With DFT-r2SCAN, we obtain for Ag6GaSb [P4/mmm] a silver 4d occupation number per atom of 9.8, a mean energy of the filled silver 4d states measured from the Fermi level of -4.96 eV, a gallium 4s occupation number per atom of 1.5, a mean energy of the filled gallium 4s states measured from the Fermi level of -6.32 eV, a gallium 4p occupation number per atom of 2.5 and a mean energy of the filled gallium 4p states measured from the Fermi level of -3.32 eV.

With r²SCAN+rVV10, we obtain for Cu3VS4(100)/ZnO(11-20) a closest atomic contact across the interface of 1.88 Å.